DFT results

With PBEsol, we obtain for NaLaZr2O6 [P4/mmm] a cell volume of 137.5 Å³ and a number of atoms in the cell of 10.
Calculations on SrTaO3 [P4/mbm] with MACE-MPA-0 (machine-learned potential) yield a cell volume (10 atoms) of 133.7 Å³.
Calculations on CsCl-type RuGa with r²SCAN yield a cell volume of 26.96 Å³ and a number of atoms in the cell of 2.
With MACE-MPA-0 (machine-learned potential), we obtain for LaTiGe3 [P63/mmc] a cell volume (10 atoms) of 206.9 Å³.
With r²SCAN, we obtain for ScInAlN3 [P3m1] a cell volume of 64.82 Å³, a number of formula units Z of 1 and a volume per atom of 10.80 Å³.
Calculations on AgC6F5 [Cmcm] with rev-vdW-DF2 yield a cell volume of 620.9 Å³ and a number of formula units Z of 4.
Calculations on Sc4As3 [P4/nmm] with r2SCAN+rVV10 yield a cell volume (14 atoms) of 282.2 Å³.
Calculations on Si7C [P3m1] with PBEsol yield a cell volume (8 atoms) of 139.7 Å³ and a volume per atom of 17.47 Å³.
With PET-OMAD-S (machine-learned potential), we obtain for In5AlN3P3 [P3m1] a cell volume of 231.2 Å³, a number of formula units Z of 1 and a volume per atom of 19.27 Å³.
With RPBE, we obtain for hcp yttrium [P6_3/mmc] a cell volume of 67.97 Å³, a number of atoms in the cell of 2 and a volume per atom of 33.98 Å³.
Calculations on AgHg2InTe4 [I-4] with r2SCAN+rVV10 yield a cell volume of 545.0 Å³, a number of formula units Z of 2 and a volume per atom of 34.06 Å³.
Calculations on rock-salt HfN [Fm-3m] with r²SCAN yield a cell volume of 92.64 Å³ and a number of formula units Z of 4.
With r²SCAN, we obtain for Sc3SiSe [P2_1/m] a cell volume of 219.8 Å³ and a number of atoms in the cell of 10.
Calculations on HfPt2 [I4/mmm] with r²SCAN yield a cell volume (6 atoms) of 103.0 Å³.
With SevenNet-l3i5 (machine-learned potential), we obtain for TaMoRu3Co3 [Pm] a cell volume (Z = 1) of 106.6 Å³.
With HSE06, we obtain for LiY2O3H [Immm] a cell volume of 143.6 Å³, a number of formula units Z of 2 and a volume per atom of 10.26 Å³.
With r²SCAN, we obtain for PbBO2F [P2_1] a cell volume (Z = 2) of 145.4 Å³.
With r²SCAN, we obtain for Y8P4Se3 [C2/m] a cell volume of 734.4 Å³, a number of formula units Z of 2 and a volume per atom of 24.48 Å³.
With r²SCAN, we obtain for CaTl2Po4 [I4/mmm] a cell volume (14 atoms) of 516.2 Å³.
With r²SCAN, we obtain for EuScO3 [R-3] a cell volume (hexagonal axes) of 404.1 Å³ and a number of atoms in the cell of 30.
With PET-OMat-S (machine-learned potential), we obtain for Sn5Se4Te [Immm] a cell volume of 575.9 Å³, a number of formula units Z of 2 and a volume per atom of 28.79 Å³.
With r²SCAN, we obtain for TiPdAu6 [C2/m] a cell volume of 270.1 Å³ and a number of atoms in the cell of 16.
With HSE06+D3, we obtain for As2Se3 [P-3m1] a cell volume of 116.0 Å³ and a number of formula units Z of 1.
Calculations on CdZn4S3Te2 [R3m] with r2SCAN+rVV10+SOC yield a cell volume (hexagonal axes) of 716.1 Å³, a number of formula units Z of 3 and a volume per atom of 23.87 Å³.
Calculations on WNi6Cu5 [Cmmm] with r²SCAN yield a cell volume (Z = 2) of 270.6 Å³.
With r²SCAN, we obtain for Ti4PdZn [P4/mmm] a cell volume (6 atoms) of 95.88 Å³.
Calculations on Ag2MnSiSSe3 [Cm] with r²SCAN yield a cell volume of 382.1 Å³, a number of formula units Z of 2 and a volume per atom of 23.88 Å³.
Calculations on Co2CuGe3 [P2_1] with r²SCAN yield a cell volume (Z = 4) of 311.5 Å³.
With PBE, we obtain for La4Y2O9 [C2/m] a cell volume of 473.5 Å³ and a number of formula units Z of 2.
Calculations on Ba4CdSn11O16 [Pm] with r2SCANh yield a cell volume of 624.6 Å³ and a number of formula units Z of 1.
Calculations on InGaAl4N3P3 [Cm] with PBEsol yield a cell volume of 377.6 Å³, a number of atoms in the cell of 24 and a volume per atom of 15.74 Å³.
With PBEsol, we obtain for GeTiCSn [P3m1] a cell volume of 72.65 Å³ and a number of formula units Z of 1.